rock salt chromium monocarbide
functional: SOGGA
remark: other calculations of this phase find no net moment
magnetic moment: 0.68 μB per formula unit